First-principles data

Nb4O5Cl8 (space group P2) / r²SCAN+rVV10 / cell volume V (17 atoms) 377.2 Å³
F8 Fe3 Li2 (space group P4332, #212) / r²SCAN+U / conventional cell volume (Z = 4) 619.3 Å³